First-principles data

crystal & space group & case & functional & bulk modulus [GPa] & measured \\
\hline
tetragonal BiCdLaO & No. 129 & - & r2SCAN meta-GGA & 58 & - \\
Y4Ge3S12 & R3c & - & r2SCAN meta-GGA & 57 & - \\
monoclinic SrSb3 & No. 12 & - & r2SCAN+rVV10 & 34 & - \\
ferroelectric NaNO2 & - & - & r2SCAN meta-GGA & 30 & bulk modulus 21.9 GPa (single crystal, diamond-anvil single-crystal XRD) \\
orthorhombic ordered TiCoSi0.5Ge0.5 & No. 26 & superlattice, 4/4 stacking & PET-OMat-S (machine-learned potential) & 166 & - \\
orthorhombic CrGe & No. 38 & - & r2SCAN meta-GGA & 82 & - \\
monoclinic SnCuTeO6 & No. 15 & - & r2SCAN meta-GGA & 96 & - \\
triclinic UCa4K2Si4O16 & No. 2 & - & r2SCAN meta-GGA & 76 & - \\